ScH₂–ZnSe(001) interface by r2SCAN -> specific interface energy γi -0.52 J m⁻²
MgCu₂–AlAs(001) interface by r2SCAN -> specific interface energy γi 0.62 J m⁻²
HfMo₂–AlN(0001̄) interface by r2SCAN -> specific interface energy γi 1.73 J m⁻²
Mg–ZnS(001) interface by r2SCAN -> specific interface energy γi -1.87 J m⁻²
C₄₉-TiSi₂–BP(110) interface by r2SCAN -> specific interface energy γi 1.73 J m⁻²
LaCu2 on AlGaN2(0001) by r2SCAN -> specific interface energy γi 0.52 J m⁻²
La₃In–Ga₂AsSb(001) interface by r2SCAN -> specific interface energy γi -2.11 J m⁻²
α-FeSi2 on CdTe(001) by r2SCAN -> specific interface energy γi 1.88 J m⁻²